Mo4SrBa3O16 (P-4, tetragonal), temperature: 900, bands: hse06, carriers: electrons, doping: 19 by strained cells' levels (r2SCAN, without spin-orbit coupling) -> CBM deformation potential E_def 0.9 eV